Within r²SCAN+D4, L12 Fe₃Pt is found to have a Fe spin moment of 3.10 μB and a Pt spin moment of 0.38 μB. As measured, Fe3Pt (Pm-3m) has an ordered moment of 2.7 μB (ordered fcc, for Fe) and an ordered moment of 0.5 μB (ordered fcc, for Pt).
almandine garnet Fe₃Al₂Si₃O₁₂ was studied in r²SCAN0, where its Fe spin moment equals 3.61 μB.
brownmillerite dicalcium ferrite was studied in revPBE, where its Fe spin moment equals 3.54 μB. As measured, Ca2Fe2O5 (Pnma) has an ordered moment of 4.5 μB (for Fe, 4.2 K).
beta-ferrous sulfate was studied in GGA-PBEsol, where its Fe spin moment equals 3.28 μB. In the lab, FeSO4 (CrVO4 type, Cmcm) shows an ordered moment of 4.1 μB (for Fe).
Within r²SCANh, PbFeO(BO₃) in Pnma, orthorhombic is found to have a Fe spin moment of 3.94 μB.